First-principles data

With r2SCAN, we obtain for the Fe–Mn antisite pair in MnFe₈ (I4/mmm) (charge: 0) an energy required to interchange two atoms on nearby lattice sites of -0.18 eV.

Calculations on Ge and Sn on each other's sites in SnGe7 (P-43m) (charge: 0) with r2SCAN yield an energy required to interchange two atoms on nearby lattice sites of -0.20 eV.

With r2SCAN, we obtain for Al and V on each other's sites in V3Al (Pm-3n) (charge: 0) an energy required to interchange two atoms on nearby lattice sites of 0.44 eV.

Calculations on Ba and Y on each other's sites in BaY2Zn3 (P4/mmm) (charge: 0) with r2SCAN yield an energy required to interchange two atoms on nearby lattice sites of 1.22 eV.

Calculations on the Al–Pr antisite pair in PrV₂Al₂₀ (Fd3̄m) (charge: 0) with r2SCAN yield an energy required to interchange two atoms on nearby lattice sites of 1.35 eV.

Calculations on the B–Ca antisite pair in Ca₂B₆O₁₁ (P2₁/c) (charge: 0) with r2SCAN (remark: ends as another defect, in which an exchanged atom lies far from the site that it was given) yield an energy required to interchange two atoms on nearby lattice sites of 4.50 eV.

Calculations on the Ag–Mg antisite pair in Ag₂MgSiTe₄ (I4̄2m) (charge: 0) with r2SCAN+rVV10 yield an energy required to interchange two atoms on nearby lattice sites of 0.10 eV.

Calculations on the Ge–Sn antisite pair in ordered Sn₀.₅Ge₀.₅O₂ (I4₁md) (charge: 0) with r2SCAN yield an energy required to interchange two atoms on nearby lattice sites of -0.20 eV.

Calculations on the Hg–Mg antisite pair in ordered Mg₀.₅Hg₀.₅Se (P3m1) (charge: 0) with r2SCAN+rVV10 yield an energy required to interchange two atoms on nearby lattice sites of -0.02 eV.

Calculations on the S–Se antisite pair in Sc₂SeS₂ (Immm) (charge: 0) with r2SCAN yield an energy required to interchange two atoms on nearby lattice sites of 0.17 eV.

With r2SCAN, we obtain for Mg and Sc on each other's sites in Sc4MgPd5 (P4/mmm) (charge: 0) an energy required to interchange two atoms on nearby lattice sites of 0.05 eV.

With r2SCAN, we obtain for the Cu–Pd antisite pair in Sr₂Pd₄CuSb₃ (P4̄m2) (charge: 0) an energy required to interchange two atoms on nearby lattice sites of 0.29 eV.